Calculated properties

[r2SCAN meta-GGA] Ba3MgTe4 in Pm-3m, cubic (remark: doubtful: the cell and its end members may not have kept one structure): mixing enthalpy with respect to Fm-3m BaTe and Fm-3m MgTe = 164.2 meV/atom